Within r2SCAN+rVV10, a (100) slab of NaCl-type barium polonide is found to have an E_surf of 0.4 J/m^2.
Tungsten replacing germanium in ilmenite-type magnesium metagermanate (1/8 substitution) was studied in vdW-DF-cx, where its cell spin magnetic moment equals 2 μ_B and its largest on-site spin moment equals 1.365 μ_B.
Rh5Ge7 [I4mm] was studied in DFT-r2SCAN, where its distance between the nearest rhodium and germanium atoms equals 2.37 Å.
PdTeBr2 [P-1] was studied in r2SCAN+rVV10, where its a-axis lattice thermal conductivity at 300 K (r2SCAN, phonon BTE) equals 1.98 W m-1 K-1, its κ_lat,b (300 K, BTE, r2SCAN) equals 2.07 W m-1 K-1, its lattice contribution to the c-axis thermal conductivity at 300 K from Boltzmann transport theory at the r2SCAN level equals 0.87 W m-1 K-1, its κ-weighted median phonon MFP (r2SCAN, BTE, 300 K) equals 14.5 nm, its isotopically pure average lattice thermal conductivity at 300 K (r2SCAN, BTE) equals 1.63 W m-1 K-1 and its Γ_4ph/Γ_total of heat-carrying phonons at 300 K (r2SCAN, BTE) equals 10.0 %.
Within DFT-r2SCAN, AlGa2ScO6 [C2/c] (at T = 300 K) is found to have a median mean free path of heat-carrying phonons of 96 nm, a median group velocity of heat-carrying phonons of 4.0 km s⁻¹ and a median τ of heat-carrying phonons of 21 ps.
Within r2SCAN+U, CoGaGeO5 [P-1] is found to have a ΔEf of -1.7 eV/atom.
TiCrNi14 [P4/mmm] was studied in DFT-r2SCAN, where its mean net atomic charge of Ti from Bader analysis equals 1.44 e, its mean net atomic charge of Cr from Bader analysis equals 0.86 e and its mean net atomic charge of Ni from Bader analysis equals -0.16 e.
Within DFT-r2SCAN, Ni3Mn4Sc2C3 [C2/c] is found to have a ΔEf of -0.3 eV/atom.
Within r2SCAN+rVV10, Rb2SrNb6Cl18 [R-3] is found to have a magnetization M of 0.0 μ_B/atom.
Within DFT-r2SCAN, BSi2As [I-42d] (at 1.5 GPa) is found to have a wavenumber of the lowest-lying optical phonon at the Brillouin zone centre (negative if imaginary) of 157.8 cm⁻¹.
GaCuPd2 [P4/mmm] was studied in DFT-PBEsol, where its Debye temperature from elastic wave velocities equals 359.7 K.
Y6Ge3S14 [P3] was studied in r2SCAN + spin-orbit coupling (remark: The undoped crystal's own electrons and holes change the coefficient by 10 μV/K or more up to 10¹⁸ per cm³ at 900 K, and the second set's often at heavier doping and lower temperature too. Those values hang on the gap, and on giving electrons and holes the same relaxation time. r2SCAN usually makes a gap too narrow. HSE06 gives these bands a gap of 1.98 eV; The holes are so heavy that they may hop rather than move in bands, which the calculation assumes), where its σaa/τ at zero doping and T = 900 K equals 0.00055 ×10¹⁸ per Ω m s and its intrinsic σ/τ along c at 900 K equals 0.0020 ×10¹⁸ per Ω m s.
Within DFT-r2SCAN, SnPd4Sr2As3 [P-4m2] is found to have a lightness (L*) of 78, an a* of -2, a CIELAB b* of 34 and a C* value in CIELAB color space of 34.
Pt (111)/LaAlO3 (10−10) was studied in r2SCAN+rVV10 with HSE06 band edges, where its electron Schottky barrier equals 2.98 eV.
Within DFT-r2SCAN, CuIn2 [C2/c] is found to have an ε2 at 0.5 eV excluding the intraband (Drude) term of 57, an ε2 at 0.75 eV excluding the intraband (Drude) term of 26, an ε2 at 1 eV excluding the intraband (Drude) term of 25, an ε2 at 1.25 eV excluding the intraband (Drude) term of 30, an ε2 at 1.5 eV excluding the intraband (Drude) term of 31 and an ε2 at 2 eV excluding the intraband (Drude) term of 27.
Within r2SCAN+rVV10, TlBaAsS4 [P21/m] (at 300 K) is found to have a median mean free path of heat-carrying phonons of 13 nm, a median group velocity of heat-carrying phonons of 1.3 km s⁻¹ and a median τ of heat-carrying phonons of 8.8 ps.
Within r2SCAN+rVV10, the tetragonal HfGeO4 (001)/trigonal La2O2S (0001) interface is found to have an ideal work of separation (W_sep) of 0.850 J/m^2, a shortest interatomic distance across the interface of 1.98 Å and an interfacial dipole shift of 1.06 eV.
C6H5Cl2N [P21/c] was studied in DFT-r2SCAN, where its Eg (r2SCAN, no SOC) equals 3.68 eV.
Within r2SCAN with HSE06 band edges, an arsenic antisite on the magnesium site in Mg2AsN3 [Cmc21] (remark: further charges may be stable) is found to have a free-to-bound emission linewidth at 300 K (electron capture in charge state +3) of 0.68 eV.
Within DFT-HSE06, Ni2Pt2Co3Mn3 [P4mm] (remark: doubtful: the cell isn't fully relaxed) is found to have a ΔEf of -0.4 eV/atom.
ordered Sc0.5In0.25Al0.25N [C2/m] was studied in vdW-DF (remark: doubtful: it includes the strain energy of another functional's geometry), where its ΔEf equals -1.3 eV/atom.
Cu3MgSr3 [Cmcm] was studied in DFT-r2SCAN, where its incompressibility equals 32 GPa.
Within r2SCAN+U, CeNa5O4 [C2/m] is found to have a Fermi-level DOS projected onto Ce 5d orbitals (per eV per Ce atom) of 0.008, a Fermi-level DOS projected onto Ce 4f orbitals (per eV per Ce atom) of 0.050 and a Fermi-level DOS projected onto O 2p orbitals (per eV per O atom) of 0.019.
Within DFT-r2SCAN, ordered Ni3Ge0.2Si0.8 [P4/mmm] is found to have a magnetization M of 0.0 μ_B/atom.